Calculated properties

r2SCAN+SOC gives C12H8Br2O4S2 in C2/c a spin splitting of the valence band of 0.00 meV, a spin-splitting coefficient α_VB of 0.00 eV Å, a magnitude of the conduction-band spin splitting of 0.00 meV and a k-linear conduction-band spin-splitting coefficient of 0.00 eV Å.

r2SCAN+SOC predicts that Ba2B2O5 in P-1 has a spin splitting of the valence band of 0.00 meV, a spin-splitting coefficient α_VB of 0.00 eV Å, a magnitude of the conduction-band spin splitting of 0.00 meV and a k-linear conduction-band spin-splitting coefficient of 0.00 eV Å.